Calculated properties

At the r2SCAN+U level, β-MnO2 in P4_2/mnm, #136 shows a u_rms of Mn along c at 298 K of 0.046 angstrom, an rms displacement of Mn perpendicular to c at 298 K of 0.051 angstrom, a u_rms of O along c at 298 K of 0.057 angstrom and an rms displacement of O perpendicular to c at 298 K of 0.070 angstrom.
At the r2SCAN level, a-Al-La-Ta-O (cation ratio Al:La:Ta = 60:34:6) (remark: a learned potential made the glass) shows a static relative permittivity of 14.667.
According to the Boltzmann equation for a metal (on r2SCAN's electron-phonon coupling, with PBEsol's spin-orbit correction), ZnLa2Sb4 in P-4m2, #115 has an electron MFP at 300 K (r²SCAN, incl. SOC correction if any) of 5.5 nm, an intrinsic (phonon-limited) resistivity ρ at 300 K of 43.31 uOhm cm, a ρ(300 K) for 8 nm × 8 nm wire (r2SCAN, SOC-corrected where applicable) of 54.1 uOhm cm, an electron transport relaxation time τtr at 300 K (Drude model, r2SCAN, incl. any SOC correction) of 6.2 fs, a resistivity along the most resistive direction divided by that along the least resistive (r²SCAN, any spin-orbit correction included) of 6.23 and a lowest principal value of ρe-ph at 300 K from r2SCAN with any correction for spin-orbit interaction of 31.19 uOhm cm.
At the r2SCAN level, Ir3Cu3S8 in R-3m, #166 shows a Cu 3d orbital occupancy per atom of 9.5, a normalized first moment of the occupied Cu 3d projected density of states about EF of -2.77 eV, an Ir 5d orbital occupancy per atom of 7.5, a normalized first moment of the occupied Ir 5d projected density of states about EF of -3.08 eV, a S 3p orbital occupancy per atom of 4.5 and a normalized first moment of the occupied S 3p projected density of states about EF of -4.12 eV.
At the HSE06 level, Bi3Pd2Fe2Zr4Sb in C2, #5 shows a D_calc of 9.682 g/cm3, a mean NN distance of 2.645 angstrom, an a-axis length of 13.91 angstrom, a unit-cell parameter b of 6.300 angstrom, a lattice constant c of 6.286 angstrom and a conventional unit cell angle β of 116.4 deg.
According to r2SCAN + spin-orbit coupling, RhScZnO4 in Imma, #74 (remark: The undoped crystal's own electrons and holes change the coefficient by 10 μV/K or more up to 10¹⁸ per cm³ at 900 K, and the second set's often at heavier doping and lower temperature too. Those values hang on the gap, and on giving electrons and holes the same relaxation time. r2SCAN usually makes a gap too narrow. HSE06 gives these bands a gap of 2.66 eV) has an intrinsic σ/τ along the a axis at 600 K of 6.5e-05 ×10¹⁸ per Ω m s, an intrinsic σ/τ along the a axis at 900 K of 0.0056 ×10¹⁸ per Ω m s, an intrinsic σ/τ along b at 600 K of 6.9e-05 ×10¹⁸ per Ω m s, an intrinsic σ/τ along b at 900 K of 0.0058 ×10¹⁸ per Ω m s, an undoped conductivity σ along lattice vector c divided by scattering time τ at 600 K of 6.8e-05 ×10¹⁸ per Ω m s and an undoped conductivity σ along lattice vector c divided by scattering time τ at 900 K of 0.0060 ×10¹⁸ per Ω m s.
According to r2SCAN, Y4GeAs2 in I-42d, #122 has a magnetisation μ0M of 0.13 T and a spin polarization at the Fermi level of 48 %.
According to LDA, C6H8I4Hg2N2 in P-1, #2 (at 2 GPa) has a calculated Eg^dir of 1.728 eV.